Computed values

Sn4(C2O4)(PO4)2 [P21/c] / r2SCAN meta-GGA / volume of the conventional unit cell 619.6 Å³ / number of atoms in the cell 40 / volume per atom 15.49 Å³
ZnPd5Se [P4/mmm] / r2SCAN+D3(BJ)-ATM / volume of the conventional unit cell 108.4 Å³ / number of atoms in the cell 7
PbCdCl4 [I41/a] / r2SCAN+rVV10 / volume of the conventional unit cell 640.1 Å³ / number of formula units Z 4
KAu3Ge [P4mm] / DFT (PBE) / volume of the conventional unit cell 120.5 Å³ / number of atoms in the cell 5
Ca2BCF3 [Pcca] / r2SCAN+rVV10 / volume of the conventional unit cell (Z = 8) 684.3 Å³
Al3CoIr2 [C2/m] / DFT (PBEsol) / volume of the conventional unit cell 306.5 Å³ / number of atoms in the cell 24
PtIrWNb [Pmmm] / r2SCAN meta-GGA / volume of the conventional unit cell 61.88 Å³ / number of atoms in the cell 4 / volume per atom 15.47 Å³
Ni15CoFe4 [P4/mmm] / HSE06 hybrid DFT / volume of the conventional unit cell 224.4 Å³ / number of atoms in the cell 20 / volume per atom 11.22 Å³
KIrGe3 [I4mm] / r2SCAN meta-GGA / volume of the conventional unit cell 204.9 Å³ / number of formula units Z 2
Pt3NiSe4 [Fmmm] / SevenNet-l3i5 (machine-learned potential) / volume of the conventional unit cell 683.1 Å³ / number of atoms in the cell 32 / volume per atom 21.35 Å³
MgGeO3 [R32] / r2SCAN meta-GGA / volume of the conventional unit cell (hexagonal axes, 30 atoms) 287.9 Å³
PdCo3Si4 [R3] / r2SCAN meta-GGA / volume of the conventional unit cell (hexagonal axes, Z = 3) 273.3 Å³ / volume per atom 11.39 Å³
HfLi [P4/nmm] / AM05 / volume of the conventional unit cell 82.57 Å³ / number of atoms in the cell 4 / volume per atom 20.64 Å³
Rh2Y2Mg [Immm] / MACE-MPA-0 (machine-learned potential) / volume of the conventional unit cell 212.7 Å³ / number of atoms in the cell 10
TaNbC2 [P-6m2] / PET-OMat-S (machine-learned potential) / volume of the conventional unit cell 53.23 Å³ / number of formula units Z 1
MgCoPb2O4 [P4/mmm] / rVV10 / volume of the conventional unit cell 121.3 Å³ / number of formula units Z 1
Zn2LiBO4 [Pc] / r2SCAN meta-GGA / volume of the conventional unit cell 149.4 Å³ / number of formula units Z 2 / volume per atom 9.340 Å³
CuBaGe3 [I4mm] / r2SCAN+SOC / volume of the conventional unit cell 211.9 Å³ / number of atoms in the cell 10
CaIn2Bi2 [P63/mmc] / r2SCAN+rVV10 / volume of the conventional unit cell 337.4 Å³ / number of atoms in the cell 10
LaPtSnSi [P21/m] / r2SCAN meta-GGA / volume of the conventional unit cell 180.6 Å³ / number of atoms in the cell 8 / volume per atom 22.57 Å³
tetragonal Zn3P2 / vdW-DF3-opt2 / volume of the conventional unit cell 739.2 Å³ / number of atoms in the cell 40
CuPt-ordered GaInP2 [R3m] / DFT (PBEsol) / volume of the conventional unit cell (hexagonal axes) 272.5 Å³ / number of formula units Z 3
CuTiSn [P63mc] / PET-OMat-S (machine-learned potential) / volume of the conventional unit cell (Z = 2) 102.9 Å³ / volume per atom 17.15 Å³
ScRaNaSi2O7 [P21/m] / r2SCAN meta-GGA / volume of the conventional unit cell (24 atoms) 329.3 Å³
LaHfN2 [P4/mmm] / DFT (PBEsol) / volume of the conventional unit cell 58.26 Å³ / number of atoms in the cell 4 / volume per atom 14.57 Å³
SnNiLa [P63/mmc] / PET-OMat-S (machine-learned potential) / volume of the conventional unit cell (Z = 2) 144.8 Å³
Cs2O [Pnnm] / r2SCAN+rVV10 / volume of the conventional unit cell 187.1 Å³ / number of formula units Z 2
In2SbAs [P3m1] / DFT (PBE) / volume of the conventional unit cell 264.1 Å³ / number of formula units Z 2 / volume per atom 33.01 Å³
CdMg2Se3 [Cmc21] / WC / volume of the conventional unit cell 654.5 Å³ / number of formula units Z 4
FeCrCoO4 [Imma] / SevenNet-0 (machine-learned potential) (remark: not the ground state) / volume of the conventional unit cell 309.1 Å³ / number of formula units Z 4
Sn2BaRb2Se4 [C2/m] / PET-OMat-S (machine-learned potential) / volume of the conventional unit cell (Z = 2) 651.7 Å³
bixbyite In2O3 [Ia-3] / BEEF-vdW / volume of the conventional unit cell 1100 Å³ / number of atoms in the cell 80 / volume per atom 13.75 Å³